Computed values

The (110) surface plane of BaGa2Ge2 (No. 63) (12.2 Å slab) was studied in HSEsol (remark: doubtful: it includes the strain energy of another functional's geometry), where its surface energy γ equals 0.9 J/m2.
Within r²SCAN+U, RbIn2NpBr6 (R3) is found to have a hull distance of 50 meV per atom and a ρ of 4.18 g/cm^3.
Within MACE-MPA-0 (machine-learned potential), InO2V (No. 166) is found to have a volume per atom of 14 Å³ per atom.
Within r²SCAN shifted to the HSE06 gap, ferroelectric P2S6Sn2 is found to have an index of refraction along b at a wavelength of 589 nm of 2.77, a refractive index at 589 nm at 10° to the c axis of 2.79 and a refractive index (589 nm, nearly ⊥ bc plane) of 2.89. In the lab, it shows a refractive index of 2.8 (single crystal, at 1313 nm).
Within DFT-r2SCAN, crystalline VWN2 on a ZrO2 substrate, with 2 O/nm² at the interface (remark: a learned potential made the glass) is found to have a vacuum work function of the separated metal slab of 4.878 eV and an unrelaxed interfacial separation energy per unit area of 3.490 J/m2.
Within DFT-r2SCAN, Au2BaHfS4 (No. 23) is found to have a volume per atom of 26 Å³ per atom.
Ti3O5F (P-1) was studied in r²SCAN+U shifted to the HSE06 gap, where its static refractive index n(0) equals 2.31, its optical dielectric constant equals 5.35, its index of refraction n for 589 nm light equals 2.51, its zero-frequency electronic birefringence Δn(0) equals 0.290, its birefringence Δn at 589 nm equals 0.569 and its E_onset (direct absorption, α = 1/μm) equals 1.71 eV.
BaCu2S4V (No. 23) was studied in DFT-HSE06, where its max. atomic spin moment ms equals 1.010 μ_B.
Br2CaIRb (No. 99) was studied in r²SCAN+rVV10, where its hull distance equals 46 meV per atom, its cohesive energy equals 3.53 eV/atom, its ρ equals 3.48 g/cm^3 and its formation energy with SOC equals -2.032 eV/atom.
CuNd2O14S2Te2 (No. 2) was studied in r²SCAN+U, where its average QTAIM charge of Nd equals 2.35 e, its average QTAIM charge of Cu equals 1.27 e, its average QTAIM charge of Te equals 2.42 e, its average QTAIM charge of S equals 4.08 e and its average QTAIM charge of O equals -1.36 e.
C9H11CdClN6O (P-1) was studied in r²SCAN+rVV10, where its hull distance equals 215 meV per atom, its cohesive energy equals 4.62 eV/atom and its ρ equals 1.95 g/cm^3.
Within DFT-HSE06, TaRuGe (Pnma) is found to have a computed bandgap of 0.0 eV.
Within r²SCAN shifted to the HSE06 gap, Ba3NaO20Si6Sm3 (No. 40) (remark: 4f levels left out) is found to have an E_onset (direct absorption, α = 1/μm) of 6.86 eV, a computed absorption threshold measured from the band-gap energy of 0.50 eV, an E_onset (direct absorption, α = 10/μm) of 7.61 eV, a direct absorption coefficient at 589 nm of 0.00 per μm and a η_max of an ideal 0.5 μm thick solar cell (direct transitions only) of 0.0 %.
Within DFT-HSE06, AlGa3P4 (No. 215) is found to have an optical dielectric constant of 8.47, a real part of the refractive index of 2.91, a linear birefringence of 0.000, a reflectance in the transparent region below the gap of 0.239 and an electronic part of the polarisability (αel) of 27.7 Å³ per formula unit.
Cr2Rh3 (I4/mmm) was studied in PBEsol+DMFT at 600 K with a fixed double counting, where its relative DMFT spectral weight of the magnetic ions at the poorer gap edge (taken as 0 for no gap or a gap set by a wide band) equals 0.00 %.
Within r²SCAN+rVV10, PtSn2(111) on SmSI(0001) (remark: this method failed a lab check: work of separation) is found to have an interface separation energy of 0.29 J/m2.